Calculated properties

## tetragonal Pt$_6$InAl intermetallic (space group P4/mmm, #123)
r2SCAN results
second-order elastic constant C$_{11}$: 301 GPa
second-order elastic constant C$_{12}$: 203 GPa
second-order elastic constant C$_{13}$: 191 GPa
second-order elastic constant C$_{33}$: 307 GPa
second-order elastic constant C$_{44}$: 93.6 GPa
second-order elastic constant C$_{66}$: 97.0 GPa

## tetragonal CaPt$_3$Ga$_4$ intermetallic (space group P4/mmm, #123)
r2SCAN results
second-order elastic constant C$_{11}$: 133 GPa
second-order elastic constant C$_{12}$: 95.4 GPa
second-order elastic constant C$_{13}$: 115 GPa
second-order elastic constant C$_{33}$: 158 GPa
second-order elastic constant C$_{44}$: 23.9 GPa
second-order elastic constant C$_{66}$: 18.6 GPa

## rhombohedral strontium zirconium oxide (Sr$_2$Zr$_7$O$_{16}$) (space group R-3, #148)
r2SCAN results
second-order elastic constant C$_{11}$: 300 GPa
second-order elastic constant C$_{12}$: 129 GPa
second-order elastic constant C$_{13}$: 125 GPa
second-order elastic constant C$_{33}$: 323 GPa
second-order elastic constant C$_{44}$: 100 GPa
second-order elastic constant C$_{14}$: 1.2 GPa

## monoclinic samarium zirconium fluoride (SmZrF$_7$) (space group P2$_1$, #4)
r2SCAN results
second-order elastic constant C$_{44}$: 23.6 GPa
second-order elastic constant C$_{55}$: 21.7 GPa
second-order elastic constant C$_{66}$: 75.4 GPa
second-order elastic constant C$_{15}$: 5.5 GPa
second-order elastic constant C$_{25}$: 10.1 GPa
second-order elastic constant C$_{35}$: -7.7 GPa

## Ti6IrBi (space group Pm-3)
r2SCAN results
second-order elastic constant C$_{11}$: 237 GPa
second-order elastic constant C$_{12}$: 90.6 GPa
second-order elastic constant C$_{44}$: 43.8 GPa

## monoclinic barium silver tantalum sulfide (BaAgTaS$_4$) (space group P2$_1$/m, #11)
r2SCAN+rVV10 results
second-order elastic constant C$_{46}$: -2.1 GPa

## hexagonal close-packed Ni
r2SCAN results
second-order elastic constant C$_{11}$: 389 GPa
second-order elastic constant C$_{12}$: 154 GPa
second-order elastic constant C$_{13}$: 116 GPa
second-order elastic constant C$_{33}$: 384 GPa
second-order elastic constant C$_{44}$: 57.3 GPa

## Sr2NbVO6 (space group I4/m)
r2SCAN+U results
second-order elastic constant C$_{11}$: 300 GPa
second-order elastic constant C$_{12}$: 93.5 GPa
second-order elastic constant C$_{13}$: 110 GPa
second-order elastic constant C$_{33}$: 306 GPa
second-order elastic constant C$_{44}$: 73.7 GPa
second-order elastic constant C$_{66}$: 126 GPa

## Cu2MnAlTe4 (space group I-42m)
r2SCAN+rVV10 results
second-order elastic constant C$_{11}$: 65.7 GPa
second-order elastic constant C$_{12}$: 50.9 GPa
second-order elastic constant C$_{13}$: 47.5 GPa
second-order elastic constant C$_{33}$: 67.0 GPa
second-order elastic constant C$_{44}$: 19.1 GPa
second-order elastic constant C$_{66}$: 21.1 GPa

## BiCoF6 (space group P-1)
r2SCAN+U results
second-order elastic constant C$_{45}$: -0.5 GPa
second-order elastic constant C$_{46}$: -12.8 GPa
second-order elastic constant C$_{56}$: -16.0 GPa

## triclinic ZnBaP$_2$O$_7$ (space group P-1, #2)
r2SCAN results
second-order elastic constant C$_{44}$: 32.4 GPa
second-order elastic constant C$_{55}$: 26.8 GPa
second-order elastic constant C$_{66}$: 27.2 GPa
second-order elastic constant C$_{14}$: -0.3 GPa
second-order elastic constant C$_{15}$: 8.4 GPa
second-order elastic constant C$_{16}$: 2.9 GPa

## C13H15N3O2S (space group P-1)
r2SCAN+rVV10 results
second-order elastic constant C$_{11}$: 31.0 GPa
second-order elastic constant C$_{12}$: 11.1 GPa
second-order elastic constant C$_{13}$: 8.0 GPa
second-order elastic constant C$_{22}$: 22.0 GPa
second-order elastic constant C$_{23}$: 12.9 GPa
second-order elastic constant C$_{33}$: 21.8 GPa

## tetragonal WMnPt$_6$ intermetallic (space group P4/mmm, #123)
r2SCAN results
second-order elastic constant C$_{11}$: 349 GPa
second-order elastic constant C$_{12}$: 203 GPa
second-order elastic constant C$_{13}$: 206 GPa
second-order elastic constant C$_{33}$: 343 GPa
second-order elastic constant C$_{44}$: 131 GPa
second-order elastic constant C$_{66}$: 136 GPa

## CoVO4 (space group C2/m)
r2SCAN+U results
second-order elastic constant C$_{46}$: -4.4 GPa

## triclinic SrFeP$_2$O$_8$ (space group P-1, #2)
r2SCAN+U results
second-order elastic constant C$_{44}$: 35.5 GPa
second-order elastic constant C$_{55}$: 40.2 GPa
second-order elastic constant C$_{66}$: 19.3 GPa
second-order elastic constant C$_{14}$: 10.2 GPa
second-order elastic constant C$_{15}$: 15.0 GPa
second-order elastic constant C$_{16}$: 6.1 GPa

## orthorhombic strontium calcium selenide (SrCa$_3$Se$_4$) (space group Cmmm, #65)
r2SCAN+rVV10 results
second-order elastic constant C$_{44}$: 27.5 GPa
second-order elastic constant C$_{55}$: 50.5 GPa
second-order elastic constant C$_{66}$: 27.6 GPa

## K2Zn2Si8O19 (space group C2)
r2SCAN results
second-order elastic constant C$_{44}$: 33.2 GPa
second-order elastic constant C$_{55}$: 38.7 GPa
second-order elastic constant C$_{66}$: 41.5 GPa
second-order elastic constant C$_{15}$: -12.4 GPa
second-order elastic constant C$_{25}$: 3.2 GPa
second-order elastic constant C$_{35}$: -15.4 GPa

## tetragonal C$_3$H$_6$N$_2$O (space group I4$_1$/a, #88)
r2SCAN+rVV10 results
second-order elastic constant C$_{16}$: -0.4 GPa

## monoclinic cadmium zinc selenide (CdZnSe$_2$) (space group Cm, #8)
r2SCAN+rVV10 results
second-order elastic constant C$_{11}$: 98.9 GPa
second-order elastic constant C$_{12}$: 36.6 GPa
second-order elastic constant C$_{13}$: 45.8 GPa
second-order elastic constant C$_{22}$: 91.9 GPa
second-order elastic constant C$_{23}$: 48.8 GPa
second-order elastic constant C$_{33}$: 90.0 GPa

## monoclinic lanthanum iridium germanide (La$_2$Ir$_2$Ge) (space group C2/c, #15)
r2SCAN results
second-order elastic constant C$_{44}$: 26.9 GPa
second-order elastic constant C$_{55}$: 41.3 GPa
second-order elastic constant C$_{66}$: 38.1 GPa
second-order elastic constant C$_{15}$: -4.4 GPa
second-order elastic constant C$_{25}$: 10.6 GPa
second-order elastic constant C$_{35}$: -5.0 GPa

## rhombohedral Ca$_3$LaMg$_8$ intermetallic (space group R3m, #160)
r2SCAN results
second-order elastic constant C$_{11}$: 65.8 GPa
second-order elastic constant C$_{12}$: 18.9 GPa
second-order elastic constant C$_{13}$: 14.3 GPa
second-order elastic constant C$_{33}$: 70.3 GPa
second-order elastic constant C$_{44}$: 20.5 GPa
second-order elastic constant C$_{14}$: -5.5 GPa

## monoclinic lanthanum indium germanide (La$_2$In$_3$Ge$_2$) (space group C2/m, #12)
r2SCAN results
second-order elastic constant C$_{46}$: -0.2 GPa

## orthorhombic CdSeO$_3$·H$_2$O (space group Pnma, #62)
r2SCAN+rVV10 results
second-order elastic constant C$_{11}$: 29.1 GPa
second-order elastic constant C$_{12}$: 14.2 GPa
second-order elastic constant C$_{13}$: 21.1 GPa
second-order elastic constant C$_{22}$: 79.0 GPa
second-order elastic constant C$_{23}$: 29.4 GPa
second-order elastic constant C$_{33}$: 86.9 GPa

## monoclinic Ba$_2$In$_2$Sn intermetallic (space group C2/m, #12)
r2SCAN results
second-order elastic constant C$_{11}$: 51.1 GPa
second-order elastic constant C$_{12}$: 15.2 GPa
second-order elastic constant C$_{13}$: 17.0 GPa
second-order elastic constant C$_{22}$: 57.2 GPa
second-order elastic constant C$_{23}$: 22.3 GPa
second-order elastic constant C$_{33}$: 49.7 GPa

## BaTiPdAs2 (space group I-4m2)
r2SCAN results
second-order elastic constant C$_{11}$: 119 GPa
second-order elastic constant C$_{12}$: 46.6 GPa
second-order elastic constant C$_{13}$: 45.4 GPa
second-order elastic constant C$_{33}$: 86.9 GPa
second-order elastic constant C$_{44}$: 24.2 GPa
second-order elastic constant C$_{66}$: 38.9 GPa

## monoclinic barium tin telluride (BaSnTe$_2$) (space group P2$_1$/c, #14)
r2SCAN+rVV10 results
second-order elastic constant C$_{44}$: 8.4 GPa
second-order elastic constant C$_{55}$: 6.3 GPa
second-order elastic constant C$_{66}$: 11.4 GPa
second-order elastic constant C$_{15}$: -2.6 GPa
second-order elastic constant C$_{25}$: -0.4 GPa
second-order elastic constant C$_{35}$: -12.2 GPa

## AgVO3 (space group R-3)
r2SCAN results
second-order elastic constant C$_{11}$: 213 GPa
second-order elastic constant C$_{12}$: 109 GPa
second-order elastic constant C$_{13}$: 80.9 GPa
second-order elastic constant C$_{33}$: 148 GPa
second-order elastic constant C$_{44}$: 17.6 GPa
second-order elastic constant C$_{14}$: 8.6 GPa

## tetragonal zinc chromium iridium oxide (ZnCrIrO$_6$) (space group P4$_2$nm, #102)
r2SCAN results
second-order elastic constant C$_{11}$: 240 GPa
second-order elastic constant C$_{12}$: 190 GPa
second-order elastic constant C$_{13}$: 155 GPa
second-order elastic constant C$_{33}$: 405 GPa
second-order elastic constant C$_{44}$: 97.4 GPa
second-order elastic constant C$_{66}$: 167 GPa

## rhombohedral Y$_4$Ag$_3$In intermetallic (space group R-3m, #166)
r2SCAN results
second-order elastic constant C$_{11}$: 108 GPa
second-order elastic constant C$_{12}$: 55.2 GPa
second-order elastic constant C$_{13}$: 44.9 GPa
second-order elastic constant C$_{33}$: 116 GPa
second-order elastic constant C$_{44}$: 24.8 GPa
second-order elastic constant C$_{14}$: -9.7 GPa

## monoclinic Sc$_2$C$_3$N$_6$ (space group C2/m, #12)
r2SCAN results
second-order elastic constant C$_{46}$: 0.6 GPa

## triclinic C$_{20}$H$_{14}$ClN (space group P-1, #2)
r2SCAN+rVV10 results
second-order elastic constant C$_{44}$: 2.8 GPa
second-order elastic constant C$_{55}$: 3.8 GPa
second-order elastic constant C$_{66}$: 8.4 GPa
second-order elastic constant C$_{14}$: -0.2 GPa
second-order elastic constant C$_{15}$: -0.5 GPa
second-order elastic constant C$_{16}$: 1.6 GPa

## MgMoB4 (space group Immm)
r2SCAN results
second-order elastic constant C$_{11}$: 590 GPa
second-order elastic constant C$_{12}$: 67.4 GPa
second-order elastic constant C$_{13}$: 112 GPa
second-order elastic constant C$_{22}$: 614 GPa
second-order elastic constant C$_{23}$: 99.5 GPa
second-order elastic constant C$_{33}$: 400 GPa